{"formula": "MoPd5", "sg": "Cmmm, orthorhombic", "xc": "DFT-r2SCAN", "stiffness matrix element C11 [GPa]": 277, "stiffness matrix element C12 [GPa]": 162, "stiffness matrix element C13 [GPa]": 160, "stiffness matrix element C22 [GPa]": 272, "stiffness matrix element C23 [GPa]": 157, "stiffness matrix element C33 [GPa]": 281}
{"formula": "Cu2MgSiTe4", "sg": "I-42m, tetragonal", "xc": "r²SCAN+rVV10", "ρ_calc [g/cc]": 5.23, "decomposition energy ΔE_d (compound minus competing phases) [meV atom⁻¹]": 25, "cohesive energy of the solid [eV/atom]": 3.43}
{"formula": "ordered SnSe1.5S0.5", "sg": "P-1, triclinic", "xc": "HSE06+SOC", "undoped Seebeck coefficient at 600 K in the density-of-states scattering model [μV K⁻¹]": -896, "undoped Seebeck coefficient at 900 K in the density-of-states scattering model [μV K⁻¹]": -621}
{"formula": "W2CoRh", "sg": "I4/mmm, tetragonal", "xc": "DFT-r2SCAN", "real permittivity ε′ at 633 nm": -2.8, "imaginary dielectric function ε_2(633 nm)": 38}
{"formula": "BaZnP2O7", "sg": "P-1", "xc": "DFT-r2SCAN", "B_0 [GPa]": 61}
{"formula": "Ca6FeN5", "sg": "P63/mcm", "xc": "DFT-r2SCAN", "electron eff. mass (ab plane) [mₑ]": 2.4}
{"formula": "In2V2O7", "sg": "Fd-3m, cubic", "xc": "r²SCAN+U", "magnetic moment per atom [μB per atom]": 0.18}
{"formula": "Ba2Mg17", "sg": "R-3m, rhombohedral", "xc": "DFT-r2SCAN", "pressure dependence ∂ν_i/∂P of the highest-frequency vibration [cm-1/GPa]": 12.1, "Grueneisen coefficient of the highest-lying vibrational mode": 1.38, "lowest mode Grüneisen constant from 50 cm-1 upwards": 0.5, "bulk modulus B [GPa]": 32}